DFT-r2SCAN predicts that Co6Al5Si (Cmmm) (remark: metallic, and in good metals electrons carry most of the heat) has a Pugh ratio (K/G) of 1.50, a longitudinal elastic wave velocity (vl) of 7.56 km/s, a transverse elastic wave velocity vt of 4.49 km/s, an average elastic wave velocity vm of 4.97 km/s, a Debye characteristic temperature of 662 K and a minimum lattice thermal conductivity of 1.8 W/(m K).

DFT-r2SCAN predicts that Sr6Mg23 (Fm-3m) (remark: metallic, and in good metals electrons carry most of the heat) has a Pugh ratio (K/G) of 1.54, a longitudinal elastic wave velocity (vl) of 5.05 km/s, a transverse elastic wave velocity vt of 2.98 km/s, an average elastic wave velocity vm of 3.30 km/s, a Debye characteristic temperature of 322 K and a minimum lattice thermal conductivity of 0.66 W/(m K).

DFT-r2SCAN gives LaMgAgIn (F-43m) (remark: metallic, and in good metals electrons carry most of the heat) a Pugh ratio (K/G) of 2.80, a longitudinal elastic wave velocity (vl) of 3.62 km/s, a transverse elastic wave velocity vt of 1.78 km/s, an average elastic wave velocity vm of 2.00 km/s, a Debye characteristic temperature of 204 K and a minimum lattice thermal conductivity of 0.47 W/(m K).

r2SCAN+U gives NiPtSbO6 (P42nm) a Pugh ratio (K/G) of 2.34, a longitudinal elastic wave velocity (vl) of 6.45 km/s, a transverse elastic wave velocity vt of 3.36 km/s, an average elastic wave velocity vm of 3.76 km/s, a Debye characteristic temperature of 505 K and a minimum lattice thermal conductivity of 1.5 W/(m K).

DFT-r2SCAN gives RuZnGe4 (I4/mcm) (remark: metallic, and in good metals electrons carry most of the heat) a Pugh ratio (K/G) of 1.55, a longitudinal elastic wave velocity (vl) of 5.30 km/s, a transverse elastic wave velocity vt of 3.12 km/s, an average elastic wave velocity vm of 3.46 km/s, a Debye characteristic temperature of 406 K and a minimum lattice thermal conductivity of 1.0 W/(m K).

DFT-r2SCAN predicts that BaMgSn (Pnma) has a Pugh ratio (K/G) of 1.45, a longitudinal elastic wave velocity (vl) of 3.71 km/s, a transverse elastic wave velocity vt of 2.23 km/s, an average elastic wave velocity vm of 2.47 km/s, a Debye characteristic temperature of 230 K and a minimum lattice thermal conductivity of 0.45 W/(m K).

DFT-r2SCAN predicts that Ni2AuAl3 (P4/mmm) (remark: metallic, and in good metals electrons carry most of the heat) has a Pugh ratio (K/G) of 2.81, a longitudinal elastic wave velocity (vl) of 5.39 km/s, a transverse elastic wave velocity vt of 2.65 km/s, an average elastic wave velocity vm of 2.97 km/s, a Debye characteristic temperature of 375 K and a minimum lattice thermal conductivity of 1.1 W/(m K).

DFT-r2SCAN predicts that YMgPd5As2 (P4/mmm) (remark: metallic, and in good metals electrons carry most of the heat) has a Pugh ratio (K/G) of 3.74, a longitudinal elastic wave velocity (vl) of 4.49 km/s, a transverse elastic wave velocity vt of 2.00 km/s, an average elastic wave velocity vm of 2.25 km/s, a Debye characteristic temperature of 261 K and a minimum lattice thermal conductivity of 0.72 W/(m K).

DFT-r2SCAN predicts that ThCF (C2/m) (remark: metallic, and in good metals electrons carry most of the heat) has a Pugh ratio (K/G) of 2.07, a longitudinal elastic wave velocity (vl) of 4.50 km/s, a transverse elastic wave velocity vt of 2.44 km/s, an average elastic wave velocity vm of 2.72 km/s, a Debye characteristic temperature of 324 K and a minimum lattice thermal conductivity of 0.83 W/(m K).

r2SCAN+U+rVV10 predicts that Cs3FeBr5 (I4/mcm) has a Pugh ratio (K/G) of 1.73, a longitudinal elastic wave velocity (vl) of 2.46 km/s, a transverse elastic wave velocity vt of 1.41 km/s, an average elastic wave velocity vm of 1.56 km/s, a Debye characteristic temperature of 138 K and a minimum lattice thermal conductivity of 0.26 W/(m K).

DFT-r2SCAN gives Ba2Pd6SbP (R-3m) (remark: metallic, and in good metals electrons carry most of the heat) a Pugh ratio (K/G) of 3.38, a longitudinal elastic wave velocity (vl) of 3.95 km/s, a transverse elastic wave velocity vt of 1.82 km/s, an average elastic wave velocity vm of 2.05 km/s, a Debye characteristic temperature of 217 K and a minimum lattice thermal conductivity of 0.53 W/(m K).

DFT-r2SCAN gives LaRhGa (Pnma) (remark: metallic, and in good metals electrons carry most of the heat) a Pugh ratio (K/G) of 2.66, a longitudinal elastic wave velocity (vl) of 4.02 km/s, a transverse elastic wave velocity vt of 2.01 km/s, an average elastic wave velocity vm of 2.26 km/s, a Debye characteristic temperature of 244 K and a minimum lattice thermal conductivity of 0.59 W/(m K).